Computed values

Calculations on BO20P5Sr6 (I-4c2) with r2SCAN meta-GGA yield an rms displacement of O along c at 298 K of 0.111 Å and a root mean square atomic displacement (O, ⊥ c, 298 K) of 0.115 Å. With GGA-PBEsol, we obtain for Na2Be2PAs (P-6m2) a total (electronic + ionic) dielectric constant of 12.0. With r2SCAN meta-GGA, we obtain for BiLi4O6Sc (C2) a distance to the convex hull of 20 meV atom⁻¹, a cohesive energy Ec of 4.65 eV/atom, a mass density of 5.12 g/cm³ and a ΔHf (incl. SOC) of -2.141 eV/atom. With r2SCAN+SOC, we obtain for AgF6Na5 (C2/m) a spin-splitting energy ΔE (VB) of 0.00 meV, a spin-splitting parameter α of the valence band of 0.00 eV Å, a conduction-band spin splitting of 0.00 meV and a conduction-band spin-splitting coefficient α of 0.00 eV Å.